{"formula": "Na4Ba2SrAs4", "sg": "Immm", "xc": "r2SCAN+rVV10", "Bader partial charge averaged over Na sites [e]": 0.77, "Bader partial charge averaged over Ba sites [e]": 1.23, "Bader partial charge averaged over Sr sites [e]": 1.44, "Bader partial charge averaged over As sites [e]": -1.75}
{"formula": "Ru5Pb3", "sg": "Cmmm", "xc": "DFT (PBEsol)", "lowest q = 0 optical phonon frequency ν_opt (minus sign if imaginary) [1/cm]": 37.98}
{"formula": "AlTe", "sg": "P-3m1", "xc": "r2SCAN+rVV10", "electron DOS effective mass [m_0]": 1.2, "conduction band effective density of states N_c at 300 K [cm^-3]": 3.3e+19, "energy separation between the two lowest conduction bands [eV]": 0.61, "hole effective mass [m_0]": 0.40, "hole DOS mass m_dh [m_0]": 0.67, "effective density of states at the valence band edge at 300 K [cm^-3]": 1.4e+19}
{"formula": "film of hexagonal WS2(0001) on monoclinic Nb2O5(100)", "xc": "r2SCAN+rVV10", "work per unit area to separate the interface into two free surfaces [J/m²]": 0.393, "shortest nearest-neighbor distance across the interface [Å]": 2.99, "interface dipole (ID) [eV]": -0.306}
{"formula": "La2In3Bi3", "sg": "Pmmm", "xc": "r2SCAN+rVV10", "E_form [eV per atom]": -0.6}
{"formula": "Ca2Tl2N", "sg": "P-3m1", "xc": "r2SCAN meta-GGA", "electric field gradient V_zz at N [×10²¹ V/m²]": 1.48, "η_Q(N)": 0.00, "N quadrupolar coupling magnitude [MHz]": 0.732, "highest nuclear quadrupole resonance frequency of nitrogen [MHz]": 0.549}
{"formula": "ordered Ta0.5Nb0.5", "sg": "Fd-3m", "xc": "MACE-MPA-0 (machine-learned potential)", "lowest q = 0 optical phonon frequency ν_opt (minus sign if imaginary) [1/cm]": 114.9}
{"formula": "La6RuSn2", "sg": "P-62m", "xc": "r2SCAN meta-GGA", "mass per unit volume [g/cm^3]": 6.89}
{"formula": "pseudobrookite-type MgTi2O5", "case": "(010) biaxial strain, ε = +1.6%", "xc": "HSE06 hybrid DFT", "theoretical E_g^dir [eV]": 4.488, "measured": "unstrained MgTi2O5 (pseudobrookite, Cmcm): band gap = 3.4 eV"}
{"formula": "MoCrB2", "sg": "I4_1md", "xc": "r2SCAN meta-GGA", "orbital-resolved DOS at E_F for Mo 4d (eV⁻¹ per Mo atom)": 0.57, "orbital-resolved DOS at E_F for Cr 3d (eV⁻¹ per Cr atom)": 1.12, "orbital-resolved DOS at E_F for B 2p (eV⁻¹ per B atom)": 0.092}
{"formula": "Y3ZrH8", "sg": "Pm-3m", "xc": "r2SCAN meta-GGA", "theoretical E_g [eV]": 0.0}
{"formula": "LuWO4", "sg": "Cmmm", "xc": "HSE06 hybrid DFT", "E_form [eV per atom]": -2.6}
{"formula": "BiNiIn2O6", "sg": "R3", "xc": "HSE06 hybrid DFT", "maximum absolute local magnetic moment on Ni (atomic-sphere integration) [μB]": 1.69, "maximum absolute local magnetic moment on O (atomic-sphere integration) [μB]": 0.14, "maximum absolute local magnetic moment on Bi (atomic-sphere integration) [μB]": 0.11}
{"formula": "SrCa2P2", "sg": "P-3m1", "case": "interstitial H", "xc": "r2SCAN+rVV10 with HSE06 band edges", "remark": "further charges may be stable", "(+1/−1) thermodynamic transition level above the valence band edge [eV]": 1.22, "(+1/−1) thermodynamic transition level below the conduction band edge [eV]": 1.10}
{"formula": "TiRu5Si4", "sg": "P4/mmm", "xc": "r2SCAN meta-GGA", "mass per unit volume [g/cm^3]": 8.66, "energy of cohesion [eV per atom]": 6.18, "DOS(E_F) [per eV per atom]": 0.241}
{"formula": "Rb2Cu2HfS4", "sg": "C222", "case": "uniaxial strain ε = +1.5% along [001]", "xc": "PET-MAD-S 1.6 (machine-learned potential)", "V/N [Å^3/atom]": 24}